First-principles data

| compound | space group | theory | result |
|---|---|---|---|
| CaC$_{2}$As$_{2}$ | #2 | r2SCAN | volume of the unit cell 1071 Å³; number of atoms in the cell 60 |
| RuFe | #221 | WC | unit cell volume (Z = 1) 25.06 Å³ |
| Ba3STeSe | P2/m | PBEsol+D3(BJ) | volume of the conventional unit cell (12 atoms) 419.3 Å³; volume per atom 34.94 Å³ |
| rock-salt TiC | - | vdW-DF-C09 | conventional cell volume 79.95 Å³; number of atoms in the cell 8 |